DFT results

At the r²SCAN level, HfVP [Pnma] shows a shear modulus of 122 GPa, a Young's modulus of 303 GPa, a Poisson ratio of 0.24, a density of 9.71 g/cm³, a hydrostatic bulk modulus of 195 GPa and a universal anisotropy index of 0.39.
According to LAK, MgTi₂Cr [P4/mmm] (using the MgTi₂Mo cell parameters) has a density of states within about 0.2 eV of the Fermi level of 0.897 states/eV per atom and a mean Fermi velocity of 2.077 10⁵ m/s.
According to r²SCAN+rVV10, Ba₃ThN₂Br [R3m] has a bulk modulus of 43 GPa.
At the r²SCAN+U level, CrNbO₄ [C2/m] shows a mean Bader charge (Cr) of 1.93 e, a mean Bader charge (Nb) of 2.78 e and a mean Bader charge (O) of -1.18 e.
According to r²SCAN+rVV10, NaAgSn₂Cl₆ [R3] has a distance to the next valence band of 0.10 eV.
At the r²SCAN level, TaNi9Sb2 [P4/mmm] shows a root-mean-square Fermi velocity of 2.55 10⁵ m/s, a plasma frequency along a of 2.69 eV, a plasma frequency along b of 2.69 eV and a plasma frequency along c of 1.34 eV.
According to r²SCAN, ordered Hg₀.₂Zn₀.₈Se₀.₂Te₀.₈ [Cm] (under biaxial strain of +1.5% in the (001) plane) has a lowest optical phonon at the zone centre (negative if imaginary) of 27.97 cm⁻¹.
According to r²SCAN + SOC, α-La₂S₃ (remark: The undoped crystal's own electrons and holes change the coefficient by 10 μV/K or more up to 10¹⁸ per cm³ at 900 K, and the second set's often at heavier doping and lower temperature too. Those values hang on the gap, and on giving electrons and holes the same relaxation time. r2SCAN usually makes a gap too narrow. HSE06 gives these bands a gap of 1.68 eV) has a undoped Seebeck coefficient (900 K) of -442 μV/K.
At the r²SCAN+U level, Ce2In5Cl12 [C2/m] shows a largest spin moment within a sphere of 0.99 μB.
At the GGA-PBEsol level, TiNb₂Mo₃ [Cmm2] (+3.6% (100) biaxial strain, out-of-plane dimension fixed) shows a lowest optical phonon at the zone centre (negative if imaginary) of 60.88 cm⁻¹.
At the r²SCAN with HSE06 band edges level, crystalline V₃Ru in contact with Al₂O₃, with 2 O/nm² at the interface (remark: a learned potential made the glass; doubtful) shows a hole barrier of 4.366 eV.
According to r²SCAN+D3(BJ), GeP2O6F2 [P-3] (on the lattice of TiP2O6F2) (remark: doubtful) has a hole mass (harmonic mean over directions) of 2.921 m_e.
At the r²SCAN + SOC level, electrons as charge carriers in Na₂MgGeO₄ [Pc] shows a Seebeck coefficient at 300 K (doping 1e+18 per cm³) of -380 μV/K, a Seebeck coefficient at 300 K (doping 1e+19 per cm³) of -192 μV/K and a Seebeck coefficient at 300 K (doping 1e+20 per cm³) of -58 μV/K.
At the GGA-PBEsol level, HfW₂Si₆ [C222] shows a resistivity at 300 K of 62.9 μΩ cm.
At the r²SCAN+U level, Ni-diopside (CaNiSi₂O₆) shows a Neel temperature of 13 K, a mean field temperature of 21 K, a Curie Weiss temperature of 6.3 K, a magnon bandwidth of 8.7 meV, a fastest magnon speed of 1.3 km/s and a slowest magnon speed of 1.1 km/s.
According to r²SCAN, CaCu₄Zn₄ [I4/m] has a unscreened plasma energy of free electrons of 5.95 eV, a least unscreened plasma energy over polarisations of 5.42 eV, a lowest plasmon of 11.24 eV, a plasmonic quality −ε1/ε2 at 633 nm of 1.6, a sunlight absorbed by an opaque piece of 24 % and a daylight through a 10 nm film of 41 %.
At the r²SCAN+rVV10 level, amorphous tin zinc tungsten oxide (Sn₀.₄₈Zn₀.₃₄W₀.₁₈O₁.₈₄) (remark: a learned potential made the glass) shows a density of 6.41 g/cm³.
At the r²SCAN level, KAgCdS₂ [P2/c] shows a lattice constant a of 7.143 Å, a lattice constant b of 5.518 Å, a lattice constant c of 6.937 Å, a density of 4.056 g/cm³, a mean distance to the nearest neighbour of 2.575 Å and a β of the conventional cell of 104.4 °.
According to r²SCAN, Sr3W2O9 [R-3c] has a mean Bader basin volume (Sr) of 16.6 Å³, a mean Bader basin volume (W) of 8.7 Å³ and a mean Bader basin volume (O) of 13.3 Å³.
At the r²SCAN level, LaPdPt₂Ga₂ [Cmmm] shows a quadrupole coupling size (Pd) of 48.2 MHz, a highest NQR line (Pd) of 14.4 MHz, a field gradient Vzz (Ga) of -7.97 ×10²¹ V/m², a field gradient's asymmetry (Ga) of 0.15, a quadrupole coupling size (Ga) of 33.0 MHz and a highest NQR line (Ga) of 16.5 MHz.
At the r²SCAN level, Sr₄Cu₃Si [Pmm2] shows a plasma frequency of 2.73 eV, a rms Fermi velocity of 3.88 ×10⁵ m/s, a resistivity times mean free path of 28.5 ×10⁻¹⁶ Ω m², a lowest plasma frequency of 1.61 eV, a highest plasma frequency of 3.31 eV and a resistivity times mean free path along best axis of 20.2 ×10⁻¹⁶ Ω m².
According to r²SCAN+U, RaCo(SO₄)₂ [P1̄] has an electron density of states mass of 21 m_e, an effective density of conduction states at 300 K of 2.5e+21 per cm³, a distance to the next conduction band of its spin of 0.95 eV, a hole mass of 39 m_e, a hole density of states mass of 16 m_e and an effective density of valence states at 300 K of 1.5e+21 per cm³.
According to HSEsol, Na2CuSbS4 [I-42m] has a lowest optical phonon at the zone centre (negative if imaginary) of 70.84 cm⁻¹.
According to HSE06 + SOC, the Al₀.₆₈₇₅Ga₀.₃₁₂₅As₀.₃₇₅P₀.₆₂₅/AlₓGa₁₋ₓAs (x = 0.5625) heterojunction, strained to GaAs (001) has an electron barrier from the first layer into the second of 0.365 eV, a hole barrier from the first layer into the second of -0.270 eV, a theoretical first layer's gap of 1.86 eV and a theoretical second layer's gap of 1.96 eV.